Computed values

As2 Cu1 La2 O2 Pd1 (space group P-4m2, No. 115) was studied in r2SCAN, where its reflectance at 450 nm equals 34 %, its reflectance at 550 nm equals 30 %, its reflectance at 633 nm equals 23 % and its reflectance at 650 nm equals 20 %.
Within r2SCAN, Mg2GaSi (space group P21/m) is found to have a reflectance at 450 nm of 61 %, a reflectance at 550 nm of 53 %, a reflectance at 633 nm of 46 % and a reflectance at 650 nm of 45 %.
Ca2Pt2Zn3 (space group C2/m) was studied in r2SCAN, where its reflectance at 450 nm equals 45 %, its reflectance at 550 nm equals 60 %, its reflectance at 633 nm equals 67 % and its reflectance at 650 nm equals 68 %.
Within r2SCAN, Al2 Ca1 Cu3 (space group P6/mmm, No. 191) is found to have a reflectance at 450 nm of 53 %, a reflectance at 550 nm of 53 %, a reflectance at 633 nm of 58 % and a reflectance at 650 nm of 61 %.
Within r2SCAN, Ca8CuIn2 (space group C2/m) is found to have a reflectance at 450 nm of 54 %, a reflectance at 550 nm of 55 %, a reflectance at 633 nm of 59 % and a reflectance at 650 nm of 60 %.
As6 Ir2 Ni4 Sr3 (space group Immm, No. 71) was studied in r2SCAN, where its reflectance at 450 nm equals 34 %, its reflectance at 550 nm equals 44 %, its reflectance at 633 nm equals 48 % and its reflectance at 650 nm equals 49 %.
Within r2SCAN, Rh1 Ru3 Sc4 (space group I4/mmm, No. 139) is found to have a reflectance at 450 nm of 39 %, a reflectance at 550 nm of 41 %, a reflectance at 633 nm of 36 % and a reflectance at 650 nm of 36 %.
Within r2SCAN, Ca1 Mg2 Zn6 (space group Immm, No. 71) is found to have a reflectance at 450 nm of 71 %, a reflectance at 550 nm of 75 %, a reflectance at 633 nm of 74 % and a reflectance at 650 nm of 74 %.
Within r2SCAN, Ba1 Pd1 Zn1 (space group P63/mmc, No. 194) is found to have a reflectance at 450 nm of 45 %, a reflectance at 550 nm of 54 %, a reflectance at 633 nm of 55 % and a reflectance at 650 nm of 55 %.
TiIrCuGa (space group F-43m) was studied in r2SCAN, where its reflectance at 450 nm equals 46 %, its reflectance at 550 nm equals 51 %, its reflectance at 633 nm equals 57 % and its reflectance at 650 nm equals 58 %.
Mn1 Si1 Tb1 (space group Pnma, No. 62) was studied in r2SCAN, where its reflectance at 450 nm equals 46 %, its reflectance at 550 nm equals 46 %, its reflectance at 633 nm equals 44 % and its reflectance at 650 nm equals 45 %.
Ba1 Mg2 Rh1 (space group Cmcm, No. 63) was studied in r2SCAN, where its reflectance at 450 nm equals 55 %, its reflectance at 550 nm equals 56 %, its reflectance at 633 nm equals 58 % and its reflectance at 650 nm equals 59 %.